With r²SCAN, we obtain for Ca3HfTiMnO9 (P3m1) a harmonic average of the effective mass of holes over crystal directions of 1.251 m₀ and a largest atomic spin magnetic moment of 2.746 μB.

With LDA, we obtain for MgZnHg2S4 (Cm) a harmonic average of the effective mass of holes over crystal directions of 0.223 m₀.

Calculations on WMo3Se4Te4 (Cm) with r2SCAN+D3(BJ)-ATM yield a harmonic average of the effective mass of holes over crystal directions of 1.075 m₀.

With LDA, we obtain for LuHBrI (P63mc) a harmonic average of the effective mass of holes over crystal directions of 0.853 m₀.

Calculations on Ba3Sr5Si16 (Pm) with r²SCAN yield a harmonic average of the effective mass of holes over crystal directions of 0.484 m₀, a max. Γ phonon freq. (computed cell) of 508.0 cm-1 and an alloy formation enthalpy from the Pnma parent compounds BaSi2 and SrSi2 of 28.20 meV/atom.

Calculations on CsZnTlCl4 (I4mm) with WC yield a harmonic average of the effective mass of holes over crystal directions of 1.825 m₀.

With TM, we obtain for RbMgNaTe2 (I-4m2) a harmonic average of the effective mass of holes over crystal directions of 0.807 m₀.

With GGA-PBEsol, we obtain for ZnSiN2 (R-3m) (+2.4% axial strain in the [0001] direction) a harmonic average of the effective mass of holes over crystal directions of 0.661 m₀, a strain energy of 6.892 meV/atom and a uniaxial stress σ (positive in tension) of 10.86 GPa.

With GGA-PBEsol, we obtain for CsPbP (R3m) a harmonic average of the effective mass of holes over crystal directions of 0.434 m₀.

With GGA-PBEsol, we obtain for LaAg2GaS4 (I-4) a harmonic average of the effective mass of holes over crystal directions of 1.509 m₀, an elastic constant C11 of 64.08 GPa, an elastic constant C12 of 54.15 GPa, an elastic constant C13 of 58.39 GPa and an elastic constant C33 of 84.36 GPa.

Calculations on BiNbO4 (I41/amd) with MS0 yield a harmonic average of the effective mass of holes over crystal directions of 0.620 m₀.

Calculations on a sheet of Zr2TiS4Se2 (Cm) (1 layer) with r2SCAN+D3(BJ) (remark: doubtful) yield a harmonic average of the effective mass of holes over crystal directions of 0.212 m₀.